crystal & symmetry & functional & result \\
\hline
Sc8C4O & R-3m & r²SCAN & mean Bader atomic volume of scandium 12.3 Å3; mean Bader atomic volume of carbon 17.9 Å3; mean Bader atomic volume of oxygen 14.6 Å3 \\
orthorhombic As$_{2}$Rb$_{3}$Sc & Ibam, No. 72 & r²SCAN+rVV10 & energy above the convex hull 0.0 meV atom⁻¹; cohesive energy per atom 2.99 eV per atom; density 3.44 g/cm3 \\